Simulation summary

Q: What does r²SCAN give for GdYCu2O2S2 (P4mm)?
A: The volume is 15 Å3/atom.

Q: What does r²SCAN+rVV10 give for Cs2Sc2TiSe6 (C2/m)?
A: The ⟨V_Bader⟩(Cs) is 36.4 Å3, the ⟨V_Bader⟩(Sc) is 10.7 Å3, the ⟨V_Bader⟩(Ti) is 9.9 Å3 and the ⟨V_Bader⟩(Se) is 34.6 Å3.

Task: estimate the GGA-PBEsol result for Sc4CoCu2Ga (R-3m).
Answer: volume 16 Å3/atom

Q: What does r²SCAN+rVV10 with HSE06 band edges give for a vacant oxygen site (Va_O) in tetragonal bismuth oxychloride (remark: further charges may be stable)?
A: The ZPL for capture of a valence-band hole (initial charge state 0) is 2.34 eV, the relaxation energy for hole capture in charge state 0 is 0.80 eV, the avg. phonon energy (h⁺ capture at q = 0) is 26 meV, the lower limit on the Huang–Rhys factor for hole capture by a center of charge 0 is 31.5, the classical energy barrier for hole capture by multiphonon emission at charge 0 is 0.73 eV and the PL band maximum ħω_max for radiative capture of a VBM hole in charge state 0 is 1.54 eV.

Q: What does r²SCAN give for Y3Ag2 (I4/mmm)?
A: The volume is 26 Å3/atom.

Q: What does r²SCAN give for an oxygen substitutional on nitrogen (O_N) (4-fold site) in sodium azide (R-3m) (substituted fraction x = 1/39) (remark: doubtful: the cell's symmetry or starting geometry may have kept it from a lower structure)?
A: The energy of substitution is 1.1 eV.

Task: estimate the r²SCAN result for Li2Tl3NpF9 (P-3m1).
Answer: energy of cohesion 4.35 eV atom⁻¹, mass per unit volume 7.38 g/cm³ and ΔH_f (incl. SOC) -2.880 eV atom⁻¹

Q: What does r²SCAN+rVV10 give for CdPSe3 on MoSi2N4?
A: The binding energy between the layers is 15.72 meV Å⁻², the interlayer distance is 3.397 Å and the dipole-induced potential step at the interface is 0.094 eV.

Q: What does HSE give for Mg2BPN4 (Pmn21)?
A: The calculated minimum direct band gap is 4.73 eV, the mass per unit volume is 3.27 g/cm³ and the formation energy ΔE_cp relative to the most competing phases is 247 meV per atom.

Q: What does r²SCAN give for KCo2Cr3S8 (C2/m)?
A: The magnetization M is 0.0 μB/atom.

Q: What does r²SCAN give for BaLu2S4 (Pnma)?
A: The B_0 is 68 GPa.

Q: What does r²SCAN+rVV10 give for Sr2LaYSe4 (P2/m)?
A: The B_0 is 62 GPa.